compound  space group  theory  result
monoclinic SnGe2Te3  C2/m  DFT-LDA  unit cell volume (Z = 4) 651.3 Å³; volume per atom 27.14 Å³
B1 InN  -  DFT (r2SCAN)  volume of the unit cell 101.0 Å³; number of formula units Z 4
Cd2Hg2SeTe3  Pmm2  hybrid DFT (HSE06)  unit cell volume 269.9 Å³; number of formula units Z 1
rhombohedral Ni3Cr2O8  R-3m  r2SCAN+U  volume of the unit cell (hexagonal axes) 409.1 Å³; number of atoms in the cell 39
KGaH  R-3m  MACE-MPA-0 (machine-learned potential)  cell volume (hexagonal axes, 18 atoms) 392.2 Å³; volume per atom 21.79 Å³
orthorhombic CaMgAl  Imma  MS2  unit-cell volume (12 atoms) 292.1 Å³
rock-salt YN  Fm-3m  vdW-DF2  unit cell volume 123.7 Å³; number of atoms in the cell 8
TiSn3O8  Pc  DFT (r2SCAN)  unit cell volume (Z = 2) 281.3 Å³
RbBiS2  R3m  optB88-vdW  cell volume V (hexagonal axes, Z = 3) 353.8 Å³; volume per atom 29.49 Å³
tetragonal NbTiPd2Cu2Al2  P-4m2  SCAN  volume of the unit cell 114.7 Å³; number of atoms in the cell 8; volume per atom 14.34 Å³
Zn2Pt2SnO8  Pm  DFT (r2SCAN)  conventional cell volume 293.0 Å³; number of formula units Z 2; volume per atom 11.27 Å³
rhombohedral Sb  R-3m  DFT (PBEsol)  volume of the unit cell (hexagonal axes, 6 atoms) 177.3 Å³
Sc2ZnTiO6  R-3  r2SCAN+D3(BJ)-ATM  unit cell volume (hexagonal axes) 334.1 Å³; number of formula units Z 3
rock-salt VN  Fm-3m  DFT (r2SCAN)  conventional cell volume (Z = 4) 71.36 Å³; volume per atom 8.920 Å³
cubic HfIrCoIn  F-43m  DFT (PBEsol)  unit-cell volume 253.9 Å³; number of atoms in the cell 16
cubic TiRuAl2  F-43m  DFT (r2SCAN)  volume of the unit cell 228.9 Å³; number of formula units Z 4
tetragonal RuIrO4  I41md  HISS  unit cell volume (24 atoms) 245.4 Å³
hexagonal Hf4N2AsTe  P-6m2  BEEF-vdW  cell volume V 130.5 Å³; number of formula units Z 1
tetragonal ZrMoSi6  P4/mmm  HISS  volume of the unit cell 115.5 Å³; number of atoms in the cell 8
tetragonal CuAuCdO  P4/nmm  DFT (r2SCAN)  conventional cell volume 1117 Å³; number of formula units Z 20
trigonal BaPdBiO6  P312  DFT-LDA  volume of the conventional unit cell 140.0 Å³; number of atoms in the cell 9
Na3MgYSe4  P-43m  DFT (PBE)  unit cell volume (9 atoms) 263.3 Å³
tetragonal Ti5Pt3  P4/mmm  vdW-DF2  unit-cell volume (Z = 1) 137.0 Å³; volume per atom 17.13 Å³
Ta6NbNi6C8  P6/m  DFT (PBE)  unit cell volume 239.6 Å³; number of atoms in the cell 21
cubic TiC  -  GFN1-xTB (tight binding)  unit cell volume 78.38 Å³; number of atoms in the cell 8
cubic BaCaTi2O6  Fm-3m  DFT-LDA  unit-cell volume 469.6 Å³; number of atoms in the cell 40; volume per atom 11.74 Å³
orthorhombic Mg2CuGa  Cmcm  DFT (r2SCAN)  conventional cell volume 275.4 Å³; number of atoms in the cell 16
tetragonal BeMgSn2As4  I-4  DFT (r2SCAN)  unit cell volume (16 atoms) 397.0 Å³
tetragonal Y2AuZn  P4/mmm  DFT (PBEsol)  unit cell volume 87.96 Å³; number of atoms in the cell 4
CdBe7S5Se3  P3m1  r2SCAN+rVV10  volume of the unit cell (16 atoms) 265.2 Å³; volume per atom 16.58 Å³
orthorhombic Li2PuO4  Pnma  DFT (r2SCAN)  unit-cell volume 317.8 Å³; number of atoms in the cell 28; volume per atom 11.35 Å³
tetragonal Pt2CuAu  I4/mmm  DFT (r2SCAN)  unit cell volume 120.1 Å³; number of formula units Z 2